Calculated properties

Crystal & Symmetry & Functional & Result \\
\hline
RbMnHP$_3$O$_{10}$ & C2, No. 5 & r²SCAN+U & H–O nearest-neighbor distance 1.20 Å; P–O nearest-neighbor distance 1.49 Å; Mn–O nearest-neighbor distance 1.92 Å; Rb–O nearest-neighbor distance 2.98 Å \\
NiPt$_2$Cu & P4/mmm, No. 123 & DFT (r2SCAN) & Ni–Pt nearest-neighbor distance 2.63 Å; Pt–Cu nearest-neighbor distance 2.63 Å \\
TlNiO$_3$ & Pnma, No. 62 & DFT (r2SCAN) & Ni–O nearest-neighbor distance 1.94 Å; Tl–O nearest-neighbor distance 2.21 Å \\
La2LuSe3 & P-3m1 & r²SCAN+rVV10 & Lu–Se nearest-neighbor distance 2.82 Å; La–Se nearest-neighbor distance 3.00 Å \\
Ti$_4$VMn & C2/m, No. 12 & DFT (r2SCAN) & Ti–V nearest-neighbor distance 2.65 Å; Ti–Mn nearest-neighbor distance 2.73 Å \\
Ho$_6$FeBi$_2$ & P-62m, No. 189 & r²SCAN+rVV10 & Ho–Fe nearest-neighbor distance 2.83 Å; Ho–Bi nearest-neighbor distance 3.23 Å \\
Hf2Co3Si4 & Pbcn & DFT (r2SCAN) & Co–Si nearest-neighbor distance 2.28 Å; Hf–Co nearest-neighbor distance 2.66 Å \\
Mg$_2$TiRh$_4$Ge & P4/mmm, No. 123 & DFT (r2SCAN) & Mg–Rh nearest-neighbor distance 2.62 Å; Rh–Ge nearest-neighbor distance 2.62 Å; Ti–Rh nearest-neighbor distance 2.65 Å \\
Mg$_3$PdAl$_3$Sn$_2$ & P-62m, No. 189 & DFT (r2SCAN) & Pd–Al nearest-neighbor distance 2.61 Å; Mg–Pd nearest-neighbor distance 2.68 Å; Al–Sn nearest-neighbor distance 2.82 Å \\
V$_2$Mo$_4$Al$_3$C$_3$ & C2/c, No. 15 & DFT (r2SCAN) & V–C nearest-neighbor distance 2.01 Å; Mo–C nearest-neighbor distance 2.10 Å; Mo–Al nearest-neighbor distance 2.75 Å \\
Am$_2$Ta$_2$O$_7$ & Fd-3m, No. 227 & DFT (r2SCAN) & Ta–O nearest-neighbor distance 2.01 Å; Am–O nearest-neighbor distance 2.30 Å \\
Ti$_3$Te$_2$ & I4/mmm, No. 139 & r²SCAN+rVV10 & Ti–Te nearest-neighbor distance 2.81 Å \\